Computed values

[DFT (r2SCAN)] hexagonal InTa3S6 (space group P-62m): unit cell volume (10 atoms) = 228.1 Å³
[r²SCAN+rVV10] monoclinic C17H16Br2N2 (space group P2_1): unit cell volume (74 atoms) = 738.5 Å³